First-principles data

Within r2SCAN+rVV10, PuBr3-type DyCl₃ (010) (Cl-terminated, with 2 Cl beneath) (remark: 4f levels left out) is found to have a cleavage energy of 17.2 meV/Å^2 and a direction-averaged surface stress (tensile positive) of 0.1 N/m.
monoclinic NbTe₂ (201̄) (space group C2/m) (Te-terminated, with Te and Te beneath) was studied in r2SCAN+rVV10, where its cleavage energy equals 29.2 meV/Å^2 and its direction-averaged surface stress (tensile positive) equals 0.5 N/m.